First-principles data

compound & symmetry & system & method & transition level above valence band (-1/-2) [eV] & transition level below conduction band (-1/-2) [eV] \\
\hline
calcium pyrotantalate & C2/m & missing O atom, site 4i at 0.43 0 0.71 & r2SCAN with HSE06 band edges & 6.07 & 0.18 \\